DFT results

Ba4Se3Br in I4/mmm by r2SCAN+rVV10 -> energy above the ground-state hull 6 meV per atom, crystal binding energy relative to isolated atoms 4.60 eV per atom, DOS(EF) 0.27 per eV per atom, bare Sommerfeld coefficient 5.12 mJ/(mol K²), theoretical density 5.05 g/cm3
tetragonal Ta₆VFe in No. 139 by DFT-r2SCAN -> energy above the ground-state hull 74 meV per atom, crystal binding energy relative to isolated atoms 7.12 eV per atom, DOS(EF) 0.83 per eV per atom, bare Sommerfeld coefficient 15.76 mJ/(mol K²), theoretical density 14.92 g/cm3, formation energy per atom including spin-orbit coupling 0.008 eV per atom
Rh2Al9 in P21/c by DFT-r2SCAN -> vibrational entropy S_vib at T = 50 K 14 J/(mol K), vibrational entropy S_vib at T = 100 K 69 J/(mol K), vibrational entropy S_vib at T = 200 K 190 J/(mol K), vibrational entropy S_vib at T = 298 K 283 J/(mol K), vibrational entropy S_vib at T = 600 K 463 J/(mol K), vibrational entropy S_vib at T = 1000 K 601 J/(mol K)
U2SiO8·2H2O in Fddd by DFT-r2SCAN -> heat capacity at 50 K and constant volume 56 J/(mol K), heat capacity at 100 K and constant volume 128 J/(mol K), heat capacity at 200 K and constant volume 221 J/(mol K), heat capacity at 298 K and constant volume 275 J/(mol K), heat capacity at 600 K and constant volume 345 J/(mol K), heat capacity at 1000 K and constant volume 377 J/(mol K)
WC-type NbN in P-6m2 by DFT-r2SCAN -> heat capacity at 50 K and constant volume 1.4 J/(mol K), heat capacity at 100 K and constant volume 9.6 J/(mol K), heat capacity at 200 K and constant volume 26.6 J/(mol K), heat capacity at 298 K and constant volume 36.2 J/(mol K), heat capacity at 600 K and constant volume 45.8 J/(mol K), heat capacity at 1000 K and constant volume 48.4 J/(mol K) [experiment: NbN (phase not stated): heat capacity = 43.35 J/(mol K) (298 K)]
tetragonal LaTa₂Fe₃ in No. 123 by PBEsol+DMFT -> coefficient of the T-linear term in the electronic heat capacity 21.570 mJ/(mol K²)
K3NaTh2O6 in C2/c by DFT-r2SCAN -> heat capacity at 50 K and constant volume 66 J/(mol K), heat capacity at 100 K and constant volume 150 J/(mol K), heat capacity at 200 K and constant volume 234 J/(mol K), heat capacity at 298 K and constant volume 265 J/(mol K), heat capacity at 600 K and constant volume 289 J/(mol K), heat capacity at 1000 K and constant volume 295 J/(mol K)
tetragonal Sr₂Ir₃AuGa₄ in No. 115 by DFT-r2SCAN -> energy above the ground-state hull 70 meV per atom, crystal binding energy relative to isolated atoms 4.58 eV per atom, DOS(EF) 0.44 per eV per atom, bare Sommerfeld coefficient 10.3 mJ/(mol K²), theoretical density 10.5 g/cm3, formation energy per atom including spin-orbit coupling -0.592 eV per atom
CsLuCuTe3 in P21/m by r2SCAN+rVV10 -> energy above the ground-state hull 26 meV per atom, crystal binding energy relative to isolated atoms 3.89 eV per atom, DOS(EF) 0.40 per eV per atom, bare Sommerfeld coefficient 5.58 mJ/(mol K²), theoretical density 6.06 g/cm3, formation energy per atom including spin-orbit coupling -1.056 eV per atom
cubic MgHfPt₂ in No. 225 by DFT-r2SCAN -> crystal binding energy relative to isolated atoms 5.92 eV per atom, DOS(EF) 0.44 per eV per atom, bare Sommerfeld coefficient 4.16 mJ/(mol K²), theoretical density 14.48 g/cm3, formation energy per atom including spin-orbit coupling -1.032 eV per atom
Ag3TaSe4 in P-43m by r2SCAN+rVV10 -> heat capacity at 50 K and constant volume 84.8 J/(mol K), heat capacity at 100 K and constant volume 144.0 J/(mol K), heat capacity at 200 K and constant volume 181.6 J/(mol K), heat capacity at 298 K and constant volume 191.2 J/(mol K), heat capacity at 600 K and constant volume 197.6 J/(mol K), heat capacity at 1000 K and constant volume 198.4 J/(mol K)
tetragonal Ti₃WRu₂ in No. 123 by DFT-r2SCAN -> energy above the ground-state hull 55 meV per atom, crystal binding energy relative to isolated atoms 6.30 eV per atom, DOS(EF) 0.52 per eV per atom, bare Sommerfeld coefficient 7.38 mJ/(mol K²), theoretical density 9.83 g/cm3, formation energy per atom including spin-orbit coupling -0.529 eV per atom
orthorhombic WIrNiSi₃ in No. 25 by PBEsol+DMFT -> coefficient of the T-linear term in the electronic heat capacity 10.500 mJ/(mol K²)
amorphous Ge21As18Te47Se14 by r2SCAN+rVV10 (remark: a learned potential made the glass) -> vibrational entropy at 300 K 5.39 k_B per atom, ZPE 22.8 meV per atom
orthorhombic Y₃Pd₅ in No. 63 by DFT-r2SCAN -> energy above the ground-state hull 0.0 meV per atom, crystal binding energy relative to isolated atoms 5.04 eV per atom, DOS(EF) 0.35 per eV per atom, bare Sommerfeld coefficient 6.64 mJ/(mol K²), theoretical density 8.44 g/cm3
amorphous Ge–Sb–Te–Se (26 at.% Ge, 29 at.% Sb, 24 at.% Te and 21 at.% Se) by r2SCAN+rVV10 (remark: a learned potential made the glass) -> vibrational entropy at 300 K 5.42 k_B per atom, ZPE 21.6 meV per atom
orthorhombic K₂PdAs₂ in No. 63 by r2SCAN+rVV10 -> heat capacity at 50 K and constant volume 56.0 J/(mol K), heat capacity at 100 K and constant volume 94.5 J/(mol K), heat capacity at 200 K and constant volume 115.0 J/(mol K), heat capacity at 298 K and constant volume 120.0 J/(mol K), heat capacity at 600 K and constant volume 123.5 J/(mol K), heat capacity at 1000 K and constant volume 124.5 J/(mol K)
Ca3Y3Pt4 in Amm2 by DFT-r2SCAN -> energy above the ground-state hull 54 meV per atom, crystal binding energy relative to isolated atoms 5.15 eV per atom, DOS(EF) 0.64 per eV per atom, bare Sommerfeld coefficient 15.1 mJ/(mol K²), theoretical density 8.08 g/cm3, formation energy per atom including spin-orbit coupling -0.987 eV per atom
L12 MnNi3 in Pm-3m by DFT-r2SCAN -> Cp(300 K) 94.4 J/(mol K), specific heat c at T = 300 K 0.409 J/(g K), molar electronic heat capacity Ce 1.6 J/(mol K)
orthorhombic caesium perchlorate (CsClO₄) in No. 62 by a learned potential, harmonic, at constant volume, on a structure that the potential relaxed and DFT didn't -> harmonic vibrational heat capacity at T = 298 K using a machine-learning force field (MLFF) 102.0 J/(mol K) [experiment: heat capacity = 108.3 J/(mol K) (298 K)]
monoclinic Sr₂Ir₂Sn in No. 15 by DFT-r2SCAN -> energy above the ground-state hull 0.0 meV per atom, crystal binding energy relative to isolated atoms 4.77 eV per atom, DOS(EF) 0.19 per eV per atom, bare Sommerfeld coefficient 2.25 mJ/(mol K²), theoretical density 9.09 g/cm3, formation energy per atom including spin-orbit coupling -0.537 eV per atom
Cu3BrF4 in C2/c by DFT-r2SCAN -> energy above the ground-state hull 57 meV per atom, crystal binding energy relative to isolated atoms 3.48 eV per atom, DOS(EF) 0.27 per eV per atom, bare Sommerfeld coefficient 5.12 mJ/(mol K²), theoretical density 5.15 g/cm3
tetragonal ScNi₂P₂ in No. 139, (100) surface, 3.7 Å thick layer by PBEsol+DMFT -> coefficient of the T-linear term in the electronic heat capacity 6.870 mJ/(mol K²)
rhombohedral Nb₂B in No. 166, keeping the Zr₂B lattice by PBEsol+DMFT -> coefficient of the T-linear term in the electronic heat capacity 10.692 mJ/(mol K²)